First-principles data

According to r2SCAN, orthorhombic Y$_{12}$Ga$_9$Ge$_{11}$ (No. 38) has an energy above hull (E$_{hull}$) of 2 meV/atom, an energy of cohesion of 4.48 eV atom⁻¹, a DOS(E$_F$) of 0.28 per eV per atom, a Sommerfeld parameter γ from the bare DOS at E$_F$ of 21.4 mJ/(mol K²) and a calculated density of 6.21 g/cc.

At the r2SCAN level, tetragonal RhZn$_2$Al (No. 119) shows an energy above hull (E$_{hull}$) of 86 meV/atom, an energy of cohesion of 3.49 eV atom⁻¹, a DOS(E$_F$) of 0.31 per eV per atom, a Sommerfeld parameter γ from the bare DOS at E$_F$ of 2.96 mJ/(mol K²) and a calculated density of 7.93 g/cc.

At the r2SCAN level, cubic VCrFeGe (No. 216) shows an energy above hull (E$_{hull}$) of 146 meV/atom, an energy of cohesion of 4.23 eV atom⁻¹, a DOS(E$_F$) of 0.50 per eV per atom, a Sommerfeld parameter γ from the bare DOS at E$_F$ of 4.76 mJ/(mol K²) and a calculated density of 8.03 g/cc.

At the r2SCAN level, orthorhombic Ca$_2$GaSi$_3$ (No. 44) shows an energy above hull (E$_{hull}$) of 18 meV/atom, an energy of cohesion of 3.97 eV atom⁻¹, a DOS(E$_F$) of 0.30 per eV per atom, a Sommerfeld parameter γ from the bare DOS at E$_F$ of 4.20 mJ/(mol K²) and a calculated density of 3.13 g/cc.

At the r2SCAN level, tetragonal RbNi$_4$As$_3$ (No. 123) shows an energy above hull (E$_{hull}$) of 32 meV/atom, an energy of cohesion of 3.85 eV atom⁻¹, a DOS(E$_F$) of 0.61 per eV per atom, a Sommerfeld parameter γ from the bare DOS at E$_F$ of 11.44 mJ/(mol K²) and a calculated density of 6.27 g/cc.

At the r2SCAN level, Na3Ag4F8 (C2/m) shows an energy above hull (E$_{hull}$) of 48 meV/atom, an energy of cohesion of 3.32 eV atom⁻¹, a DOS(E$_F$) of 0.51 per eV per atom, a Sommerfeld parameter γ from the bare DOS at E$_F$ of 18.0 mJ/(mol K²) and a calculated density of 5.03 g/cc.

According to r2SCAN, tetragonal Ni$_2$MnAl (No. 123) has an energy above hull (E$_{hull}$) of 24 meV/atom, an energy of cohesion of 4.51 eV atom⁻¹, a DOS(E$_F$) of 0.33 per eV per atom, a Sommerfeld parameter γ from the bare DOS at E$_F$ of 3.12 mJ/(mol K²) and a calculated density of 6.89 g/cc.

According to r2SCAN, Y3Pt4Si4 (Immm) has an energy above hull (E$_{hull}$) of 66 meV/atom, an energy of cohesion of 6.06 eV atom⁻¹, a DOS(E$_F$) of 0.31 per eV per atom, a Sommerfeld parameter γ from the bare DOS at E$_F$ of 8.1 mJ/(mol K²), a calculated density of 9.91 g/cc and a formation enthalpy with spin-orbit coupling of -1.156 eV atom⁻¹.